AlSc3N4 (R-3m, No. 166) by DFT-r2SCAN -> unit cell volume (hexagonal axes, 24 atoms) 255.9 Å³
SnHfO (P3m1, No. 156) by vdW-DF3-opt2 -> conventional cell volume (Z = 1) 61.44 Å³, volume per atom 20.48 Å³
NaSbTeSe (R3m, No. 160) by HSE06+D3 -> cell volume (hexagonal axes) 317.4 Å³, number of formula units Z 3
Ni4In2Sn5Bi (P-42m) by DFT-r2SCAN -> unit cell volume (Z = 1) 245.2 Å³
LiOCN (R3m) by DFT-r2SCAN -> unit cell volume (hexagonal axes) 129.5 Å³, number of formula units Z 3, volume per atom 10.79 Å³
HgAg2GeTe3S (Cm, No. 8) by HSEsol -> unit cell volume 457.0 Å³, number of atoms in the cell 16
cubic pyrochlore Re2Cd2O7 by DFT-HSE06 -> cell volume V 1065 Å³, number of atoms in the cell 88, volume per atom 12.10 Å³
C7H9CuNO7P2 (P-1, No. 2) by r2SCAN+rVV10 -> unit-cell volume (Z = 2) 487.6 Å³